Q: What does r2SCAN+rVV10 give for amorphous S-Ge (39 at.% Ge, balance S) (remark: a learned potential made the glass)?
A: The material density is 3.06 g cm⁻³.

Q: What does r2SCAN give for Mo7Nb3 (No. 12)?
A: The interband ε2 at 3 eV is 20 and the interband ε2 at 5 eV is 21.

Q: What does r2SCAN+rVV10 shifted to the HSE06 gap give for KBr4 (P-1)?
A: The static index of refraction (electronic only) is 2.35, the high-frequency dielectric constant is 5.54, the refractive index at a wavelength of 589 nm is 2.78, the long-wavelength refractive-index anisotropy is 1.209, the 589 nm birefringence is 1.826 and the energy at which direct absorption first reaches 1 per micrometre is 2.73 eV.

Q: What does r2SCAN give for amorphous zirconium tantalum oxide (Zr0.54Ta0.46O2.23) (remark: a learned potential made the glass)?
A: The static relative permittivity εr is 22.468.

Task: estimate the r2SCAN result for MoB3 (No. 166).
Answer: bulk resistivity times mean free path along the axis where the product is largest 33.3 ×10⁻¹⁶ Ω m²

Task: estimate the r2SCAN+rVV10 result for Sc2STe2 (R-3m) (-0.8% biaxial strain in the (0001) plane).
Answer: cell volume per atom 25.8 Å³/atom

Q: What does r2SCAN give for Pd8Tm3Sb4 (No. 225)?
A: The D_calc is 10.90 g cm⁻³, the energy relative to the most stable decomposition products is 42 meV atom⁻¹ and the D(EF) is 0.55 per eV per atom.

Task: estimate the r2SCAN result for SiO2 (No. 19).
Answer: theoretical Eg 6.34 eV
Experiment gives SiO2 (phase not stated) a band gap of 9.0 eV (indirect).

Q: What does r2SCAN+U give for NpTlCl6 (No. 163)?
A: The net magnetic moment μ is 0.25 μB/atom.

Q: What does r2SCAN+U give for FeInAs2O8 (No. 119)?
A: The in-plane (ab) electron effective mass is 23 mₑ and the effective electron mass in the c direction is 8.8 mₑ.

Task: estimate the r2SCAN+U result for PuUKBr6 (No. 163).
Answer: U local moment 2.82 μB and Pu local moment 5.54 μB

Task: estimate the r2SCAN+U result for VCaF4 (No. 109) (temperature: 300 K).
Answer: single-grain lattice thermal conductivity κl (a axis, 100 nm grain) 4.2 W m⁻¹ K⁻¹, single-grain lattice thermal conductivity κl (b axis, 100 nm grain) 4.2 W m⁻¹ K⁻¹ and single-grain lattice thermal conductivity κl (c axis, 100 nm grain) 5.8 W m⁻¹ K⁻¹